DFT results

ordered In0.5Al0.5P0.5As0.5 (R3m) was studied in MS2, where its volume of the conventional unit cell (hexagonal axes) equals 290.5 Å³, its number of atoms in the cell equals 12 and its volume per atom equals 24.21 Å³. fcc Ir (Fm-3m) was studied in PBE, where its volume of the conventional unit cell equals 57.98 Å³ and its number of atoms in the cell equals 4. β-cadmium diphosphide (P4_32_12) was studied in PET-OMAD-S+D3(BJ) (machine-learned potential), where its volume of the unit cell (24 atoms) equals 529.5 Å³. Within LDA, W4RbCsS12 (F-43m) is found to have a conventional cell volume of 1868 Å³ and a number of formula units Z of 4. LiAlO2 (P41212) was studied in r²SCAN, where its volume of the unit cell (16 atoms) equals 166.2 Å³. Ag2Ga2TeSe3 (C2) was studied in r2SCAN+rVV10, where its unit cell volume equals 412.8 Å³ and its number of formula units Z equals 2. ordered ZrTe0.75Se0.25 (I4mm) was studied in rVV10, where its cell volume (16 atoms) equals 405.8 Å³. MoW2ZrS6Te2 (Imm2) was studied in r2SCAN+D3(BJ), where its volume of the unit cell (24 atoms) equals 500.7 Å³. TaCsS3 (P2_1) was studied in r2SCAN+rVV10, where its unit cell volume (Z = 2) equals 277.5 Å³. Within r²SCAN, PbCsP (R3m) is found to have a unit cell volume (hexagonal axes) of 323.5 Å³, a number of atoms in the cell of 9 and a volume per atom of 35.95 Å³. Within HSE06, SrCaLa2Ag2Te6 (Pm) is found to have a conventional cell volume of 392.9 Å³, a number of atoms in the cell of 12 and a volume per atom of 32.75 Å³. Within PBEsol, Nb2Ta2CN3 (I4/mmm) is found to have a unit cell volume (Z = 2) of 170.0 Å³.